Calculated properties

Calculations on WFe2B2 (tungsten iron boride) in P4/mbm (gap: HSE06) with Meep, on r²SCAN yield a best focus (BF) difference between two pitches on the photomask of 5.5 nm and a dense-line contrast of the mask of 96.3 %.
Calculations on Y4RuIn3 in P4/mmm (gap: HSE06) with Meep, on r²SCAN yield a best focus (BF) difference between two pitches on the photomask of 13.7 nm and a dense-line contrast of the mask of 92.3 %.